DFT results

ThNiSn (110) [F-43m] on Si (110) [Fd-3m] by r²SCAN+rVV10 => work of separation per unit area 2.41 J/m^2, shortest interatomic distance across the interface 2.35 Å, dipole-induced potential shift at the interface -1.63 eV